Simulation summary

With r2SCAN with HSE06 band edges, we obtain for boron substituting for silicon in kyanite (Al$_{2}$SiO$_{5}$) (No. 2) (site multiplicity 2, Wyckoff letter i, coordinates 0.21, 0.7, 0.07) (remark: further charges may be stable) a zero-phonon transition energy for electron capture by the q = 0 defect of 5.32 eV, a relaxation energy E$_{rel}$ (electron capture, initial charge 0) of 1.68 eV, an average phonon energy ⟨ħω⟩ for electron trapping at a defect of charge 0 of 87 meV, a HR factor S, lower limit (e⁻ capture, charge state 0) of 19.2, a classical nonradiative multiphonon (NMP) barrier for electron capture in charge state 0 of 1.97 eV and a peak photon energy emitted if electron capture by the 0 charge state is radiative of 3.64 eV.
With hybrid DFT (HSE06), we obtain for lithium substituting for magnesium in sellaite (MgF$_{2}$) (remark: further charges may be stable) a zero-phonon transition energy for electron capture by the q = 0 defect of 8.55 eV, a relaxation energy E$_{rel}$ (electron capture, initial charge 0) of 1.67 eV, an average phonon energy ⟨ħω⟩ for electron trapping at a defect of charge 0 of 55 meV, a HR factor S, lower limit (e⁻ capture, charge state 0) of 30.7, a classical nonradiative multiphonon (NMP) barrier for electron capture in charge state 0 of 7.06 eV and a peak photon energy emitted if electron capture by the 0 charge state is radiative of 6.88 eV.
Calculations on La on Ti's site in cubic SrTiO3 (Pm-3m) with r2SCAN with HSE06 band edges (remark: The perfect crystal gains by a distortion that a defect or a carrier set off in another calculation, so it is probably unstable at 0 K, and these numbers are for the undistorted form) yield a zero-phonon transition energy for electron capture by the q = 0 defect of 2.64 eV, a relaxation energy E$_{rel}$ (electron capture, initial charge 0) of 1.35 eV, an average phonon energy ⟨ħω⟩ for electron trapping at a defect of charge 0 of 63 meV, a HR factor S, lower limit (e⁻ capture, charge state 0) of 21.5, a classical nonradiative multiphonon (NMP) barrier for electron capture in charge state 0 of 0.31 eV and a peak photon energy emitted if electron capture by the 0 charge state is radiative of 1.29 eV.
Calculations on the Pm_{Cu} defect in orthorhombic Cu₂ZnGeS₄ with r2SCAN with HSE06 band edges (remark: further charges may be stable) yield a zero-phonon transition energy for electron capture by the q = +1 defect of 0.92 eV, a relaxation energy E$_{rel}$ (electron capture, initial charge +1) of 0.62 eV, an average phonon energy ⟨ħω⟩ for electron trapping at a defect of charge +1 of 15 meV, a HR factor S, lower limit (e⁻ capture, charge state +1) of 40.7 and a classical nonradiative multiphonon (NMP) barrier for electron capture in charge state +1 of 0.04 eV.
Calculations on N vacancy in chalcopyrite BeSiN2 (I-42d) with r2SCAN with HSE06 band edges yield a zero-phonon transition energy for electron capture by the q = +2 defect of 3.99 eV, a relaxation energy E$_{rel}$ (electron capture, initial charge +2) of 1.26 eV, an average phonon energy ⟨ħω⟩ for electron trapping at a defect of charge +2 of 72 meV, a HR factor S, lower limit (e⁻ capture, charge state +2) of 17.4, a classical nonradiative multiphonon (NMP) barrier for electron capture in charge state +2 of 1.48 eV and a peak photon energy emitted if electron capture by the +2 charge state is radiative of 2.73 eV.
With r2SCAN+rVV10 with HSE06 band edges, we obtain for zirconium substituting for lutetium in TlLuTe$_{2}$ (No. 166) a ZPL energy for hole capture by the -1 charge state of 0.61 eV, a Franck–Condon shift for hole capture at charge -1 of 0.14 eV, an emission peak energy for radiative hole capture in charge state -1 of 0.47 eV and an emission linewidth at 300 K for hole capture by the -1 charge state of 0.20 eV.
Calculations on niobium substituting for tungsten in Y$_{2}$WO$_{6}$ (No. 19) with r2SCAN with HSE06 band edges yield a zero-phonon transition energy for electron capture by the q = 0 defect of 3.74 eV, a relaxation energy E$_{rel}$ (electron capture, initial charge 0) of 1.36 eV, an average phonon energy ⟨ħω⟩ for electron trapping at a defect of charge 0 of 49 meV, a HR factor S, lower limit (e⁻ capture, charge state 0) of 27.6, a classical nonradiative multiphonon (NMP) barrier for electron capture in charge state 0 of 1.05 eV and a peak photon energy emitted if electron capture by the 0 charge state is radiative of 2.38 eV.
Calculations on niobium substituting for silicon in BeSiAsP (No. 24) with r2SCAN with HSE06 band edges yield a zero-phonon transition energy for electron capture by the q = +1 defect of 0.98 eV, a relaxation energy E$_{rel}$ (electron capture, initial charge +1) of 0.09 eV, a peak photon energy emitted if electron capture by the +1 charge state is radiative of 0.89 eV and a free-to-bound emission linewidth at 300 K (electron capture in charge state +1) of 0.16 eV.